Within GGA-PBEsol, NiCu (P4/mmm) (on the lattice of IrCu) is found to have a mean distance to the nearest neighbour of 2.618 Å and a mean distance from the Ni site to its 12 nearest neighbours of 2.631 Å. The (11-20) surface of MgZnSSe (P3m1) (4.0 Å film) was studied in GGA-PBE, where its mean distance to the nearest neighbour equals 2.339 Å, its distance between the film's outermost nuclei equals 2.653 Å and its shortest distance between two atoms equals 2.275 Å.